When BaBr₂F₈ (I4̄, No. 82) is calculated with r2SCAN meta-GGA, the B/G is 3.28, the longitudinal sound velocity is 2.69 km/s, the shear sound velocity is 1.25 km/s, the average sound velocity is 1.41 km/s, the Debye temperature T_D is 163 K and the κ_L,min is 0.44 W/m-K.
When La₃CoSn (Pm3̄m, No. 221) is calculated with r2SCAN meta-GGA (remark: metallic, and in good metals electrons carry most of the heat), the B/G is 2.10, the longitudinal sound velocity is 3.58 km/s, the shear sound velocity is 1.93 km/s, the average sound velocity is 2.16 km/s, the Debye temperature T_D is 208 K and the κ_L,min is 0.43 W/m-K.
We ran r2SCAN meta-GGA on Ca₂Ag₃Au (Cm, No. 8) (remark: metallic, and in good metals electrons carry most of the heat) and found that its B/G is 3.58, its longitudinal sound velocity is 3.39 km/s, its shear sound velocity is 1.53 km/s, its average sound velocity is 1.73 km/s, its Debye temperature T_D is 181 K and its κ_L,min is 0.45 W/m-K.
We ran r2SCAN meta-GGA on Ni₈As₂P (C2/m, No. 12) (remark: metallic, and in good metals electrons carry most of the heat) and found that its B/G is 3.86, its longitudinal sound velocity is 5.48 km/s, its shear sound velocity is 2.40 km/s, its average sound velocity is 2.71 km/s, its Debye temperature T_D is 359 K and its κ_L,min is 1.1 W/m-K.